Calculated properties

crystal & space group & theory & result \\
\hline
Pd9Au2Bi & P4/mmm, no. 123 & r2SCAN & states at Fermi level with spin-orbit coupling 0.76 per eV per atom \\
ZrTiVMn2Ni & Cm, no. 8 & r2SCAN & density 6.62 g/cm³; energy above competing phases 63 meV/atom; cohesive energy 4.57 eV/atom; states at Fermi level 0.87 per eV per atom \\
NiSn2 & Fm-3m & PBEsol & bulk modulus 96 GPa \\
Y2IrIn & P4/mmm, no. 123 & r2SCAN & colour CIELAB (L*) 74; colour CIELAB (a*) 2; colour CIELAB (b*) 1; colour CIELAB (C*) 2 \\
6H-perovskite Ba3YIr2O9 & - & r2SCAN & elastic constant (C11) 198 GPa; elastic constant (C12) 94.8 GPa; elastic constant (C13) 93.2 GPa; elastic constant (C33) 248 GPa; elastic constant (C44) 34.7 GPa \\
La2Mg3Pt2Al & Cm & r2SCAN & interband ε2 (0.5 eV) 74; interband ε2 (0.75 eV) 44; interband ε2 (1 eV) 29; interband ε2 (1.25 eV) 24; interband ε2 (1.5 eV) 22; interband ε2 (2 eV) 21 \\
PuSe2 & P4/nmm, no. 129 & r2SCAN & mean Bader charge (Pu) 1.72 e; mean Bader charge (Se) -0.86 e \\
SbTe & R-3m, no. 166 & r2SCAN+D4 & bulk modulus 58 GPa \\
Ca2Pt4SnSi3 & P-4m2, no. 115 & r2SCAN & interband ε2 (0.5 eV) 62; interband ε2 (0.75 eV) 47; interband ε2 (1 eV) 42; interband ε2 (1.25 eV) 30; interband ε2 (1.5 eV) 21; interband ε2 (2 eV) 15 \\
C14H10CuN6O4 & Cc, no. 9 & r2SCAN+rVV10 & elastic constant (C46) -2.4 GPa \\
HfRu3B & Pm-3m, no. 221 & LDA & lowest optical phonon at the zone centre (negative if imaginary) 133.2 cm⁻¹ \\
Ba3YNb2O9 & P-3m1, no. 164 & r2SCAN & volume 14.7 Å³ per atom \\
Sr2BiO4 & Pbam, no. 55 & r2SCAN & field gradient Vzz (Sr) -6.03 ×10²¹ V/m²; field gradient's asymmetry (Sr) 0.72; quadrupole coupling size (Sr) 44.5 MHz; highest NQR line (Sr) 7.09 MHz; field gradient Vzz (Bi) -26.3 ×10²¹ V/m²; field gradient's asymmetry (Bi) 0.77 \\
Ca2Ni6SiC & R-3m, no. 166 & r2SCAN & energy of formation -0.31 eV per atom \\
La8Ir4Ag & C2/m, no. 12 & r2SCAN & states at Fermi level with spin-orbit coupling 0.72 per eV per atom \\
PbCdOS & P6_3mc, no. 186 & r2SCAN & energy above hull 91 meV/atom; cohesive energy 3.36 eV/atom; density 7.02 g/cm³; formation energy with spin-orbit coupling -0.866 eV/atom \\